Formula, Space group, Case, Method, Remark, Result
SnSc2Se2Te2, C2, C2 order, SevenNet-0+D3(BJ) (machine-learned potential), -, highest zone-centre vibration of the computed cell 211.8 cm⁻¹; energy relative to the Imm2 order -19.55 meV/atom
AuMgCu₂, P4/mmm, -, GGA-PBEsol, -, bulk modulus 123 GPa
ZnCdNbN3, Cm, -, r2SCAN meta-GGA, -, calculated smallest direct gap 2.372 eV
(31-1) Sc₂AlN surface, C2/c, -, r2SCAN meta-GGA, -, work function 3.2 eV
CsRbSiTeSe₂, C2/m, -, r2SCAN+rVV10, -, nearest neighbours (Si–Se) 2.22 Å; nearest neighbours (Si–Te) 2.46 Å; nearest neighbours (Rb–Se) 3.41 Å; nearest neighbours (Cs–Se) 3.61 Å
Cu₂HgO₄, I4₁/a, T = 600 K, r2SCAN meta-GGA, -, lattice thermal conductivity within one 100 nm grain (a) 2.0 W/(m K); lattice thermal conductivity within one 100 nm grain (b) 2.0 W/(m K); lattice thermal conductivity within one 100 nm grain (c) 2.9 W/(m K)
CuAgSn, R-3m, -, GGA-PBEsol, -, "resistivity times mean free path, ρλ (in the basal plane) 10.32 10⁻¹⁶ Ω m²; resistivity times mean free path, ρλ (along c) 21.00 10⁻¹⁶ Ω m²; Poisson's ratio (Hill average) 0.375; longitudinal speed of sound in a polycrystal 3.794 km/s; transverse speed of sound in a polycrystal 1.696 km/s; elastic Debye temperature 214.3 K"
TlCuS, P4/nmm, "sheet, 2 layers", DFT-LDA, -, cleavage energy 0.3 J/m2
P6₃/mmc BN(0001)/P2₁/m TiS₃(001) heterostructure, -, -, r2SCAN+rVV10 with HSE06 band edges, -, valence offset (film less substrate) -1.17 eV; conduction offset (film less substrate) 3.26 eV
K₂CeSbSe₄, P2/m, -, HSE06 hybrid DFT, -, calculated band gap 1.9 eV
Hg₀.₅Zn₀.₅Se₀.₅Te₀.₅/GaSb heterostructure (substrate: GaSb(110)), -, -, HSE06+SOC, this method failed a lab check: barrier for electrons, electron barrier from the first layer into the second 0.643 eV
Pm-3m SrMg(111) on P-3m1 La2O2S(0001), -, -, r2SCAN+rVV10, -, shortest distance across 2.02 Å; interface dipole 1.13 eV